Computed values

LiNiMnO₄ (Imma, orthorhombic)
functional: r2SCANh
band gap by r2SCANh: 1.34 eV
excess of the least direct gap over the band gap by r2SCANh: 0.38 eV

monoclinic sodium nickel oxide
functional: r2SCANh
band gap by r2SCANh: 1.57 eV
excess of the least direct gap over the band gap by r2SCANh: 0.31 eV

CsSnVSe₄ (P2₁, monoclinic)
functional: r2SCANh
band gap by r2SCANh: 1.81 eV